AuGaS2 (I-42d) was studied in r2SCAN, where its mean electron effective mass equals 0.08 m_e.

In2NbO3 (P21/c) was studied in r2SCAN, where its formation energy equals -1.92 eV/atom.